DFT results

Compound & Space group & Theory & Remark & Result \\
\hline
ScFeGa5 & P4/mmm & r2SCAN & - & magnetic moment per formula unit 0.00 μB \\
CrBiS$_{2}$ & R$\bar{3}$m & LDA & - & magnetic moment 0.00 μB/formula unit \\
Ni$_{5}$FeCo$_{4}$ & P4/mmm & WC & another spin order may be lower & total spin moment 12.64 μB/formula unit \\
Li$_{8}$AmO$_{6}$ & R$\bar{3}$ & r2SCAN & - & net magnetic moment 5.00 μB/formula unit \\
EuOH & R$\bar{3}$m & r2SCAN & another spin order may be lower & net moment 6.0 μB/formula unit \\
LiWO$_{3}$ & Cc & r2SCAN+U & the magnetic order is undecided & net moment 1.0 μB/formula unit \\
BaIrF$_{6}$ & R$\bar{3}$m & HSE06 & - & net moment per formula unit 1.00 μB \\
Sr$_{3}$CoMnO$_{6}$ & R$\bar{3}$c & PBE+U & another spin order may be lower & total magnetization 4.00 μB per formula unit \\
HfMo$_{2}$CrN$_{4}$ & P3m1 & PBEsol & another spin order may be lower & magnetic moment per formula unit 1.30 μB \\
HfTi$_{6}$Sn$_{6}$ & P6/mmm & r2SCAN & - & total magnetic moment per formula unit 0.00 μB \\
Pt$_{5}$SbP & P4/mmm & r2SCAN & - & total magnetic moment 0.00 μB per formula unit \\
Pt$_{3}$GeBi$_{5}$ & P31m & r2SCAN+rVV10 & - & magnetic moment per formula unit 0.00 μB \\
Sn$_{3}$SiO$_{5}$ & P2$_{1}$ & r2SCAN+rVV10 & - & total spin moment 0.00 μB/formula unit \\
rhombohedral Nb$_3$K$_3$RbSbO$_{12}$ & #166 & PBE0 & - & magnetic moment 0.00 μB/formula unit \\
Ta4Rh2C & Fd-3m & r2SCAN & - & net moment 0.00 μB/formula unit \\
NaCdAsTe$_{3}$ & R3m & r2SCAN & - & net magnetic moment per f.u. 0.00 μ_B \\
Cs$_{2}$Ba$_{4}$Ag$_{2}$Au$_{21}$ & C2/m & r2SCAN & - & magnetic moment 0.00 μB per formula unit \\
CuFeNi$_{6}$ & Cmmm & PBEsol & another spin order may be lower & total spin moment 6.07 μB/formula unit \\
Cr$_{2}$ZrTe$_{4}$ & C2/m & r2SCAN+rVV10 & - & magnetic moment per formula unit 7.72 μB \\
TlCrO$_{2}$F$_{2}$ & P2$_{1}$/m & PBE+U & - & total magnetization 0.00 μB per formula unit \\
monoclinic Sm$_{2}$MoO$_{6}$ & - & HSE06 & 4f moments left out & magnetic moment 0.00 μB/formula unit \\
TiNbSbO$_{6}$ & Cc & r2SCAN & - & net magnetic moment per f.u. 0.00 μ_B \\
spinel ZnCr$_{2}$S$_{4}$ & Fd$\bar{3}$m & HSE06 & - & magnetic moment 6.00 μB per formula unit \\
Zr$_{36}$Al$_{17}$SiC$_{18}$ & P$\bar{6}$m2 & r2SCAN & - & magnetic moment per formula unit 0.00 μB \\